Computed values

Pt4ScYSi2 in No. 38 by r²SCAN -> volume 16.6 Å³ per atom
CuCoCa2N in No. 123 by r²SCAN -> volume 17.5 Å³ per atom
Hg4CdTe5 in No. 82 by revTPSS -> volume 35.5 Å³ per atom
GaIn2La6 in No. 189 by r²SCAN -> volume 33.4 Å³ per atom
SrRaF2 in No. 166 by PET-MAD-S 1.6 (machine-learned potential) -> volume 30.9 Å³ per atom
AlFe2Si in No. 123 by r²SCAN -> volume 10.7 Å³ per atom
Y2La4C3Se3 in No. 12 by PET-OMat-S (machine-learned potential) -> volume 23.3 Å³ per atom
ZnGeH6 in No. 148 by SevenNet-l3i5 (machine-learned potential) -> volume 10.3 Å³ per atom
IrRuTiMg in No. 216, (111) biaxial strain, ε = -2% by HSE -> volume 14.1 Å³ per atom
Co9ZrSc2 in No. 166 by r²SCAN -> volume 13.2 Å³ per atom
PdNb6Ta in No. 139 by r²SCAN -> volume 17.6 Å³ per atom
C14H16N10O8S2 in No. 2 by r²SCAN+rVV10 -> volume 10.4 Å³ per atom
Pd2RhCa4 in No. 166 by r²SCAN -> volume 24.1 Å³ per atom
Ni2Al3Si in I4/mmm by r²SCAN -> volume 15.0 Å³ per atom
In3Ca in No. 221 by MS2 -> volume 25.3 Å³ per atom
Ge3Si3N8 in No. 146, +1.5% [0001] uniaxial strain by HSE -> volume 10.4 Å³ per atom